First-principles data

Q: What does r2SCAN+U give for CoTiNbO6 (P42nm)?
A: The splitting of the top two valence bands is 0.00 eV.

Q: What does r2SCAN give for Mg2ZrS4 (Cmcm)?
A: The splitting of the top two valence bands is 0.41 eV.

Task: estimate the r2SCAN result for SrPbCdO2Cl2 (Cm).
Answer: splitting of the top two valence bands 0.76 eV

Task: estimate the r2SCAN+rVV10 result for Sr8AuBi5 (I-4).
Answer: splitting of the top two valence bands 0.00 eV

Q: What does r2SCAN+rVV10 give for Cs4V2Se7 (C2/m)?
A: The splitting of the top two valence bands is 0.28 eV.

Task: estimate the r2SCAN+rVV10 result for Cs2Ge3Cl8 (C2/m).
Answer: splitting of the top two valence bands 0.29 eV

Q: What does r2SCAN+rVV10 give for C4H5O4NS (P-1)?
A: The splitting of the top two valence bands is 0.20 eV.

Task: estimate the r2SCAN+rVV10 result for KCdSbBr6 (P312).
Answer: splitting of the top two valence bands 0.74 eV

Q: What does r2SCAN+rVV10 give for K3Er2SbTe6 (C2/m)?
A: The splitting of the top two valence bands is 0.13 eV.

Task: estimate the r2SCAN result for KNaO (P4/nmm).
Answer: splitting of the top two valence bands 0.00 eV

Q: What does r2SCAN+rVV10 give for KBiPo2 (R-3m)?
A: The splitting of the top two valence bands is 0.00 eV.

Q: What does r2SCAN+rVV10 give for Ge2SiSe4 (P21/c)?
A: The splitting of the top two valence bands is 0.23 eV.

Task: estimate the r2SCAN result for Ba5I2O12 (Pnma).
Answer: splitting of the top two valence bands 0.00 eV

Task: estimate the r2SCAN+rVV10 result for Rb2Ca2AsP (P4mm).
Answer: splitting of the top two valence bands 0.02 eV

Task: estimate the r2SCAN+rVV10 result for Na8HfSb4 (Fd-3m).
Answer: splitting of the top two valence bands 0.00 eV

Q: What does r2SCAN give for barium hexafluoropalladate (R-3)?
A: The splitting of the top two valence bands is 0.05 eV.

Q: What does r2SCAN+rVV10 give for Tl2SrCeS4 (P2/m)?
A: The splitting of the top two valence bands is 0.72 eV.

Q: What does r2SCAN+rVV10 give for KAtCl4 (I4/mcm)?
A: The splitting of the top two valence bands is 0.00 eV.

Q: What does r2SCAN give for Cu2PdCl4 (I4/m)?
A: The splitting of the top two valence bands is 0.00 eV.

Q: What does r2SCAN+rVV10 give for C11H9BrN2O2 (P-1)?
A: The splitting of the top two valence bands is 0.02 eV.

Q: What does r2SCAN give for zincospiroffite (Zn2Te3O8)?
A: The splitting of the top two valence bands is 0.00 eV.

Q: What does r2SCAN give for barium dititanate (Pnma)?
A: The splitting of the top two valence bands is 0.00 eV.

Q: What does r2SCAN give for α-lead fluoride (Pnma)?
A: The splitting of the top two valence bands is 0.16 eV.

Q: What does r2SCAN give for NbRuCuSn (F-43m)?
A: The splitting of the top two valence bands is 0.00 eV.

Q: What does r2SCAN give for Sr2Cu2SeSF2 (P4mm)?
A: The splitting of the top two valence bands is 0.00 eV.

Q: What does r2SCAN give for LaAlS3 (P21/c)?
A: The splitting of the top two valence bands is 0.00 eV.

Q: What does r2SCAN give for Bi3(Se2O5)(SeO3)3F (P21)?
A: The splitting of the top two valence bands is 0.00 eV.

Q: What does r2SCAN give for Ca2BiVO6 (Cmc21)?
A: The splitting of the top two valence bands is 0.39 eV.

Task: estimate the r2SCAN+rVV10 result for Fr2Pd3S4 (Fmmm).
Answer: splitting of the top two valence bands 0.03 eV

Q: What does r2SCAN+rVV10 give for C4H8Cl2O2Sn (P21/c)?
A: The splitting of the top two valence bands is 0.00 eV.

Q: What does r2SCAN+rVV10 give for CsAuSeS2 (C2/c)?
A: The splitting of the top two valence bands is 0.01 eV.

Task: estimate the r2SCAN result for Ba2CaH6 (P-3m1).
Answer: splitting of the top two valence bands 1.10 eV